{"formula": "Au4BaZn6", "sg": "P-6m2", "xc": "r2SCAN", "g(E_F) [per eV per atom]": 0.45}
{"formula": "Ce2MoN6Ta", "sg": "P2_1/c", "xc": "r2SCAN", "g(E_F) [per eV per atom]": 0.40}
{"formula": "HNTi2", "sg": "P3m1", "xc": "r2SCAN", "g(E_F) [per eV per atom]": 0.25}
{"formula": "H4NiRa", "sg": "Cmcm", "xc": "r2SCAN", "g(E_F) [per eV per atom]": 0.032}